DFT results

Within r2SCAN+rVV10 with HSE06 band edges, Pnma Ca2SiO4(100) on Pmn21 Cu2MgSiSe4(110) is found to have a valence band offset ΔE$_v$ (positive if lower in Cu$_2$MgSiSe$_4$) of -2.43 eV and a conduction band offset ΔE$_c$ (positive if lower in Cu$_2$MgSiSe$_4$) of 1.38 eV.